{"compound": "Sc3MgIn4", "space_group": "I4/mmm, tetragonal", "method": "r²SCAN", "magnetisation [T]": 0.064, "spin polarisation at Fermi level [%]": 10}